| compound | theory | remark | result |
|---|---|---|---|
| AlInN2 (010) (Pmc2_1) [wurtzite (10-10)]/Sr2Ge (100) (Pnma) heterojunction | r2SCAN+rVV10 with HSE06 band edges | - | band offset VBM(AlInN2) − VBM(Sr2Ge) -1.40 eV; band offset CBM(AlInN2) − CBM(Sr2Ge) 0.34 eV |
| SiO2 (01-11) (P3_221)/SrF2 (110) (Fm-3m) heterojunction | r2SCAN+rVV10 with HSE06 band edges | - | band offset VBM(SiO2) − VBM(SrF2) 1.31 eV; band offset CBM(SiO2) − CBM(SrF2) 0.10 eV |
| I-42d ZnSnP2(100) on P-4m2 AlInAs2(001) [zincblende (100)], fit 3 | r2SCAN+rVV10 with dielectric-dependent hybrid r2SCAN band edges | not checked against measurements | band offset VBM(ZnSnP2) − VBM(AlInAs2) 0.03 eV; band offset CBM(ZnSnP2) − CBM(AlInAs2) 0.22 eV |
| RbCl (100) (Fm-3m)/GdNbO4 (010) (C2/c) heterojunction, lattice match 2 | r2SCAN+rVV10 with HSE06 band edges | 4f levels left out | band offset VBM(RbCl) − VBM(GdNbO4) 0.0701 eV; band offset CBM(RbCl) − CBM(GdNbO4) 1.18 eV |
| MoTe2 (0001) (P6_3/mmc)/PbSe (100) (Fm-3m) heterojunction | r2SCAN+rVV10 with HSE06 band edges | - | band offset VBM(MoTe2) − VBM(PbSe) -0.627 eV |
| Fm-3m PbSe(111) on P63/m AcCl3(10-10) | r2SCAN+rVV10 with HSE06 band edges | - | band offset VBM(PbSe) − VBM(AcCl3) 3.55 eV; band offset CBM(PbSe) − CBM(AcCl3) -2.41 eV |
| Y3TaO7 (110) (C222_1)/SrMg2N2 (0001) (P-3m1) heterojunction | r2SCAN+rVV10 with HSE06 band edges | - | band offset VBM(Y3TaO7) − VBM(SrMg2N2) -2.35 eV; band offset CBM(Y3TaO7) − CBM(SrMg2N2) -0.23 eV |
| GdTaO4 (001) (P2/c)/ScAl3N4 (010) (Cm) [wurtzite (11-20)] heterojunction | r2SCAN+rVV10 with HSE06 band edges | 4f levels left out | band offset VBM(GdTaO4) − VBM(ScAl3N4) -0.75 eV; band offset CBM(GdTaO4) − CBM(ScAl3N4) -0.19 eV |